Simulation summary

We ran r²SCAN+rVV10 shifted to the HSE06 gap on trigonal LiPbNpBr6 (space group No. 163) and found that its ordinary index no at 589 nm (E ⊥ c) is 2.01 and its c-axis refractive index at 589 nm is 1.99.

When a missing Te atom (VTe) in rhombohedral MgZnTeSe (space group No. 160) is calculated with DD-RSH-CAM, the transition level (2+/0) above Ev is 1.47 eV, the transition level (2+/0) below Ec is 1.65 eV, the acceptor level (0/-) above Ev is 2.40 eV, the acceptor level (0/-) below Ec is 0.72 eV, the double acceptor level (-/2-) above Ev is 2.44 eV and the double acceptor level (-/2-) below Ec is 0.68 eV.

We ran r²SCAN+rVV10 shifted to the HSE06 gap on Fr3KSe2 (space group P-4m2) and found that its long-wavelength refractive index is 1.94, its high-frequency relative permittivity is 3.78, its index of refraction n for 589 nm light is 2.07, its Δn (long-wavelength limit) is 0.002, its birefringence at a wavelength of 589 nm is 0.003 and its E_onset (direct absorption, α = 1/μm) is 2.79 eV.

We ran r²SCAN+rVV10 on triclinic C10H6Br2O2S3 (space group No. 2) and found that its energy above the convex hull is 294 meV per atom, its energy of cohesion is 4.80 eV per atom and its mass density is 2.24 g/cm3.

We ran r2SCAN on hexagonal TiPtP (space group No. 189) and found that its R(450 nm) is 48 %, its R(550 nm) is 51 %, its R(633 nm) is 53 % and its R(650 nm) is 52 %.

We ran HSE06 on orthorhombic Cs2DyCl5 (space group No. 62) and found that its high-frequency relative permittivity is 2.69, its RI is 1.64, its linear birefringence is 0.014, its normal-incidence reflectivity from ε∞ is 0.059 and its αel is 22.5 Å³ per formula unit.

We ran PBEsol on monoclinic Y4AsP2Sb (space group No. 10) and found that its E − E(Cmmm ordering) is -24.10 meV per atom.

We ran r²SCAN+U+rVV10 on monoclinic KCoScCl6 (space group No. 5) and found that its energy above the convex hull is 13 meV per atom and its mass density is 2.47 g/cm3.

We ran r²SCAN+U on cubic Cs2KUCl6 (space group No. 225) and found that its energy separation to the next valence band of the same spin is 0.00 eV.

We ran r²SCAN+rVV10 on LaRhBi2 (space group C2/c) and found that its Re εr at 633 nm wavelength is 3.2 and its imaginary part of the dielectric constant at a wavelength of 633 nm is 18.

When trirutile-type lithium hexafluorotitanate (+2.4% biaxial strain in the (100) plane) is calculated with G0W0+BSE, the electron–hole binding energy of the lowest direct excitonic state is 3.198 eV, the energy of the first bright exciton is 6.359 eV and the index of refraction n at a wavelength of 589 nm accounting for electron-hole attraction is 1.544.

We ran r2SCAN on Ti6HfNb2In3 (space group Cmmm) and found that its lowest q = 0 optical phonon frequency ν_opt (minus sign if imaginary) is 34.61 1/cm.